Computed values

c-trizirconium tetranitride (I-43d) | the study of doping limits (r2SCAN, against HSE06's band edges) | n-type doping limit below the conduction-band bottom: -0.10 eV | p-type doping limit above the valence-band top: 0.20 eV
IrPS (P213) | the study of doping limits (r2SCAN, against HSE06's band edges) | n-type doping limit below the conduction-band bottom: -0.09 eV | p-type doping limit above the valence-band top: 0.28 eV | lower doping limit: -0.09 eV